DFT results

Crystal; Space group; Method; Result
In3AlAs3N; R3m; LDA; mean atomic volume 22.8 A^3/atom
PrPt5; P6/mmm; r²SCAN-L; magnetization M 0.35 μ_B/atom